Calculated properties

Formula & Symmetry & Functional & Remark & Total spin moment per formula unit [μB] \\
\hline
Li2BeH4 & Fd-3m & r2SCAN+rVV10 & - & 0.00 \\
cubic spinel zinc germanate & Fd-3m & DFT-r2SCAN & - & 0.00 \\
spinel MgIn2O4 & Fd-3m & DFT-r2SCAN & - & 0.00 \\
tetragonal SnMgAg2Se4 & I-4 & DFT-r2SCAN & - & 0.00 \\
monoclinic NpPbLi2S4 & P2/m & DFT-r2SCAN & - & 0.00 \\
monoclinic GaBe2Si2N5 & Cc & LAK & - & 0.00 \\
MoFe2ZnN & P4/mmm & DFT-r2SCAN & - & 0.00 \\
hexagonal Al4Sb3As & P63mc & r2SCAN+rVV10 & - & 0.00 \\
CdSn2Br6 & R-3m & r2SCAN+rVV10 & - & 0.00 \\
Zr3InC2Sb & R3m & DFT-PBEsol & - & 0.00 \\
Pt4Mn3Al & Im-3m & DFT-r2SCAN & not the ground state & 13.75 \\
hexagonal VRbCl3 & P63/mmc & DFT-PBE & - & 0.00 \\